Simulation summary

When Ba3MgNb2O9 (P-3m1) is calculated with r²SCAN, the C<sub>v</sub>(50 K) is 56 J/(mol K), the C<sub>v</sub>(100 K) is 142 J/(mol K), the C<sub>v</sub>(200 K) is 252 J/(mol K), the C<sub>v</sub>(298 K) is 303 J/(mol K), the C<sub>v</sub>(600 K) is 352 J/(mol K) and the C<sub>v</sub>(1000 K) is 366 J/(mol K).
We ran r2SCAN+U on CrGeVO6 (P42nm) and found that its C<sub>v</sub>(50 K) is 10.8 J/(mol K), its C<sub>v</sub>(100 K) is 45.0 J/(mol K), its C<sub>v</sub>(200 K) is 116.1 J/(mol K), its C<sub>v</sub>(298 K) is 158.4 J/(mol K), its C<sub>v</sub>(600 K) is 203.4 J/(mol K) and its C<sub>v</sub>(1000 K) is 216.9 J/(mol K).
We ran r²SCAN on LuRe2 (P63/mmc) and found that its C<sub>v</sub>(50 K) is 27.9 J/(mol K), its C<sub>v</sub>(100 K) is 55.8 J/(mol K), its C<sub>v</sub>(200 K) is 69.3 J/(mol K), its C<sub>v</sub>(298 K) is 72.3 J/(mol K), its C<sub>v</sub>(600 K) is 74.1 J/(mol K) and its C<sub>v</sub>(1000 K) is 74.7 J/(mol K).
When orthorhombic YLu<sub>7</sub>O<sub>12</sub> (I2<sub>1</sub>2<sub>1</sub>2<sub>1</sub>, No. 24) is calculated with r²SCAN, the C<sub>v</sub>(50 K) is 72 J/(mol K), the C<sub>v</sub>(100 K) is 176 J/(mol K), the C<sub>v</sub>(200 K) is 328 J/(mol K), the C<sub>v</sub>(298 K) is 402 J/(mol K), the C<sub>v</sub>(600 K) is 470 J/(mol K) and the C<sub>v</sub>(1000 K) is 488 J/(mol K).
We ran r²SCAN on Sc2MoO6 (P42/mnm) and found that its C<sub>v</sub>(50 K) is 18.0 J/(mol K), its C<sub>v</sub>(100 K) is 61.2 J/(mol K), its C<sub>v</sub>(200 K) is 131.4 J/(mol K), its C<sub>v</sub>(298 K) is 169.2 J/(mol K), its C<sub>v</sub>(600 K) is 207.0 J/(mol K) and its C<sub>v</sub>(1000 K) is 217.8 J/(mol K).
When defect chalcopyrite Ga<sub>2</sub>CdSe<sub>4</sub> is calculated with r2SCAN+rVV10, the C<sub>v</sub>(50 K) is 63.0 J/(mol K), the C<sub>v</sub>(100 K) is 116.9 J/(mol K), the C<sub>v</sub>(200 K) is 155.4 J/(mol K), the C<sub>v</sub>(298 K) is 165.2 J/(mol K), the C<sub>v</sub>(600 K) is 172.2 J/(mol K) and the C<sub>v</sub>(1000 K) is 173.6 J/(mol K).
When orthorhombic Ni<sub>3</sub>Tl<sub>2</sub>Se<sub>4</sub> (Fmmm, No. 69) is calculated with r²SCAN, the C<sub>v</sub>(50 K) is 102.6 J/(mol K), the C<sub>v</sub>(100 K) is 160.2 J/(mol K), the C<sub>v</sub>(200 K) is 201.6 J/(mol K), the C<sub>v</sub>(298 K) is 213.3 J/(mol K), the C<sub>v</sub>(600 K) is 221.4 J/(mol K) and the C<sub>v</sub>(1000 K) is 223.2 J/(mol K).
When orthorhombic Ga<sub>4</sub>NiY (Cmcm, No. 63) is calculated with r²SCAN, the C<sub>v</sub>(50 K) is 49.2 J/(mol K), the C<sub>v</sub>(100 K) is 102.0 J/(mol K), the C<sub>v</sub>(200 K) is 134.4 J/(mol K), the C<sub>v</sub>(298 K) is 142.2 J/(mol K), the C<sub>v</sub>(600 K) is 147.6 J/(mol K) and the C<sub>v</sub>(1000 K) is 148.8 J/(mol K).
When orthorhombic Nb<sub>3</sub>SiC (Cmcm, No. 63) is calculated with r²SCAN, the C<sub>v</sub>(50 K) is 13.5 J/(mol K), the C<sub>v</sub>(100 K) is 47.0 J/(mol K), the C<sub>v</sub>(200 K) is 85.5 J/(mol K), the C<sub>v</sub>(298 K) is 102.5 J/(mol K), the C<sub>v</sub>(600 K) is 118.0 J/(mol K) and the C<sub>v</sub>(1000 K) is 122.0 J/(mol K).
When K2LiTiAs2 (Ibam) is calculated with r2SCAN+rVV10, the C<sub>v</sub>(50 K) is 46.8 J/(mol K), the C<sub>v</sub>(100 K) is 94.2 J/(mol K), the C<sub>v</sub>(200 K) is 129.6 J/(mol K), the C<sub>v</sub>(298 K) is 139.8 J/(mol K), the C<sub>v</sub>(600 K) is 147.0 J/(mol K) and the C<sub>v</sub>(1000 K) is 148.8 J/(mol K).
When tetragonal Mn<sub>3</sub>Ge is calculated with r²SCAN, the C<sub>v</sub>(50 K) is 15.6 J/(mol K), the C<sub>v</sub>(100 K) is 53.2 J/(mol K), the C<sub>v</sub>(200 K) is 83.6 J/(mol K), the C<sub>v</sub>(298 K) is 92.0 J/(mol K) and the C<sub>v</sub>(600 K) is 97.6 J/(mol K).
We ran r²SCAN on rhombohedral InAuS<sub>2</sub> (R-3m, No. 166) and found that its C<sub>v</sub>(50 K) is 35.2 J/(mol K), its C<sub>v</sub>(100 K) is 59.2 J/(mol K), its C<sub>v</sub>(200 K) is 83.2 J/(mol K), its C<sub>v</sub>(298 K) is 91.2 J/(mol K), its C<sub>v</sub>(600 K) is 97.6 J/(mol K) and its C<sub>v</sub>(1000 K) is 98.8 J/(mol K).
When rhombohedral Al<sub>2</sub>SrAs<sub>2</sub> (R-3m, No. 166) is calculated with r2SCAN+rVV10, the C<sub>v</sub>(50 K) is 31.5 J/(mol K), the C<sub>v</sub>(100 K) is 71.0 J/(mol K), the C<sub>v</sub>(200 K) is 104.0 J/(mol K), the C<sub>v</sub>(298 K) is 114.5 J/(mol K), the C<sub>v</sub>(600 K) is 122.0 J/(mol K) and the C<sub>v</sub>(1000 K) is 123.5 J/(mol K).
We ran r2SCAN+rVV10 on WTeSe (P-3m1) and found that its C<sub>v</sub>(50 K) is 21.0 J/(mol K), its C<sub>v</sub>(100 K) is 47.4 J/(mol K), its C<sub>v</sub>(200 K) is 65.7 J/(mol K), its C<sub>v</sub>(298 K) is 70.5 J/(mol K), its C<sub>v</sub>(600 K) is 73.8 J/(mol K) and its C<sub>v</sub>(1000 K) is 74.4 J/(mol K).
We ran r²SCAN on CaGeS2 (Pmc21) and found that its C<sub>v</sub>(50 K) is 24.4 J/(mol K), its C<sub>v</sub>(100 K) is 58.4 J/(mol K), its C<sub>v</sub>(200 K) is 84.8 J/(mol K), its C<sub>v</sub>(298 K) is 92.4 J/(mol K), its C<sub>v</sub>(600 K) is 98.0 J/(mol K) and its C<sub>v</sub>(1000 K) is 99.2 J/(mol K).
We ran r2SCAN+rVV10 on CsNdZnTe3 (Cmcm) and found that its C<sub>v</sub>(50 K) is 87.0 J/(mol K), its C<sub>v</sub>(100 K) is 126.6 J/(mol K), its C<sub>v</sub>(200 K) is 142.8 J/(mol K), its C<sub>v</sub>(298 K) is 146.4 J/(mol K), its C<sub>v</sub>(600 K) is 148.8 J/(mol K) and its C<sub>v</sub>(1000 K) is 149.4 J/(mol K).